Q: What does r²SCAN+rVV10 give for Cs3Cd2Cl4F3 in Imm2?
A: The convex hull distance ΔE_hull is 48 meV per atom, the atomisation energy per atom is 3.35 eV per atom and the ρ is 4.37 g/cc.

Q: What does r²SCAN+rVV10 give for U2CeRb2S6 in C2/m?
A: The convex hull distance ΔE_hull is 22 meV per atom, the atomisation energy per atom is 5.22 eV per atom, the ρ is 4.76 g/cc and the ΔEf with SOC is -1.897 eV per atom.

Q: What does r²SCAN+U give for UIn2TlI6 in R3?
A: The convex hull distance ΔE_hull is 38 meV per atom and the ρ is 4.93 g/cc.

Task: estimate the DFT (r2SCAN) result for IrN2 in P2_1/c.
Answer: convex hull distance ΔE_hull 323 meV per atom, atomisation energy per atom 5.26 eV per atom, ρ 13.31 g/cc and ΔEf with SOC 0.313 eV per atom

Task: estimate the r²SCAN+rVV10 result for AuCs6H3Br2 in C2/m.
Answer: convex hull distance ΔE_hull 50 meV per atom, atomisation energy per atom 2.38 eV per atom, ρ 4.16 g/cc and ΔEf with SOC -0.830 eV per atom

Q: What does DFT (r2SCAN) give for PuAlSrO6 in P-31c?
A: The convex hull distance ΔE_hull is 110 meV per atom, the atomisation energy per atom is 5.68 eV per atom, the ρ is 5.99 g/cc and the ΔEf with SOC is -2.899 eV per atom.

Q: What does r²SCAN+rVV10 give for LaPS4 in P2_1/m?
A: The convex hull distance ΔE_hull is 76 meV per atom, the atomisation energy per atom is 4.60 eV per atom and the ρ is 3.34 g/cc.

Q: What does r²SCAN+rVV10 give for ReSe2Cl12 in Fdd2?
A: The convex hull distance ΔE_hull is 0.0 meV per atom, the atomisation energy per atom is 2.61 eV per atom, the ρ is 3.36 g/cc and the ΔEf with SOC is -0.664 eV per atom.

Q: What does DFT (r2SCAN) give for InNaF3 in C2/m?
A: The convex hull distance ΔE_hull is 33 meV per atom, the atomisation energy per atom is 3.91 eV per atom and the ρ is 4.12 g/cc.

Q: What does DFT (r2SCAN) give for CdCuAgCl4 in Imma?
A: The convex hull distance ΔE_hull is 58 meV per atom, the atomisation energy per atom is 2.75 eV per atom and the ρ is 4.43 g/cc.

Q: What does DFT (r2SCAN) give for Na2Cm2Ti3O10 in I4/mmm?
A: The convex hull distance ΔE_hull is 37 meV per atom, the atomisation energy per atom is 6.25 eV per atom, the ρ is 6.77 g/cc, the total magnetic moment is 0.00 μB per formula unit and the ΔEf with SOC is -3.164 eV per atom.

Task: estimate the DFT (r2SCAN) result for Ag4CdGe2S7 in Cc.
Answer: convex hull distance ΔE_hull 4 meV per atom, atomisation energy per atom 3.31 eV per atom and ρ 4.78 g/cc

Task: estimate the DFT (r2SCAN) result for NpCoRbN3 in P-1.
Answer: convex hull distance ΔE_hull 42 meV per atom, atomisation energy per atom 4.71 eV per atom, ρ 6.58 g/cc and ΔEf with SOC -0.698 eV per atom

Q: What does r²SCAN+rVV10 give for HfY2Tl2Se6 in C2/m?
A: The convex hull distance ΔE_hull is 21 meV per atom, the atomisation energy per atom is 4.87 eV per atom, the ρ is 6.36 g/cc and the ΔEf with SOC is -1.541 eV per atom.

Q: What does r²SCAN+rVV10 give for C13H17N3O4 in P-1?
A: The convex hull distance ΔE_hull is 290 meV per atom, the atomisation energy per atom is 4.66 eV per atom and the ρ is 1.48 g/cc.

Q: What does DFT (r2SCAN) give for Cr2MgO7 in P2_1?
A: The convex hull distance ΔE_hull is 54 meV per atom, the atomisation energy per atom is 4.84 eV per atom and the ρ is 2.78 g/cc.

Q: What does r²SCAN+rVV10 give for C16H12Cl3NO4 in P1?
A: The convex hull distance ΔE_hull is 351 meV per atom, the atomisation energy per atom is 4.95 eV per atom and the ρ is 1.61 g/cc.

Task: estimate the r²SCAN+rVV10 result for RuTl2Cl4F2 in C2/m.
Answer: convex hull distance ΔE_hull 7 meV per atom, atomisation energy per atom 3.45 eV per atom, ρ 5.70 g/cc and ΔEf with SOC -1.358 eV per atom

Task: estimate the r²SCAN+rVV10 result for SnK2As2 in Ibam.
Answer: convex hull distance ΔE_hull 14 meV per atom, atomisation energy per atom 2.82 eV per atom, ρ 3.48 g/cc and ΔEf with SOC -0.532 eV per atom

Task: estimate the DFT (r2SCAN) result for In2AgCa8 in C2/m.
Answer: convex hull distance ΔE_hull 26 meV per atom, atomisation energy per atom 2.53 eV per atom and ρ 3.01 g/cc

Task: estimate the r²SCAN+rVV10 result for MgGe3Br8 in R-3m.
Answer: convex hull distance ΔE_hull 16 meV per atom, atomisation energy per atom 2.99 eV per atom and ρ 4.25 g/cc

Task: estimate the r²SCAN+U+rVV10 result for Pb2CrCl6 in P21/c.
Answer: convex hull distance ΔE_hull 33 meV per atom, ρ 5.14 g/cc and ΔEf with SOC -1.272 eV per atom

Task: estimate the DFT (r2SCAN) result for RuBaO4F in P-1.
Answer: convex hull distance ΔE_hull 71 meV per atom, atomisation energy per atom 4.84 eV per atom and ρ 4.60 g/cc

Task: estimate the DFT (r2SCAN) result for Fe2NbTaSb2 in Pm.
Answer: convex hull distance ΔE_hull 0.0 meV per atom, atomisation energy per atom 5.02 eV per atom, ρ 10.07 g/cc and ΔEf with SOC -0.219 eV per atom